DFT results

Compound  Symmetry  System  Method  Result
VMg₄O₅  R-3m  temperature: 300  Boltzmann equation in the hybrid HSE06  average phonon linewidth-to-frequency ratio at 300 K from the Boltzmann transport equation with HSE06 0.72 %; wave-like tunneling fraction of κ_L at 300 K from the Boltzmann transport equation with HSE06 1.91 %
ZrMoO5  C2/c  temperature: 300  Boltzmann equation in the hybrid HSE06  average phonon linewidth-to-frequency ratio at 300 K from the Boltzmann transport equation with HSE06 10.42 %